- K<sub>2</sub>CaTe<sub>2</sub> [Ibam, No. 72]: PET-OMAD-S+D3(BJ) (machine-learned potential) (remark: without LO-TO splitting) highest zone-center phonon frequency 261 cm-1
- Ba3Hg4Ge2 [C2/m]: PET-MAD-S 1.6 (machine-learned potential) (remark: without LO-TO splitting) highest zone-center phonon frequency 149 cm-1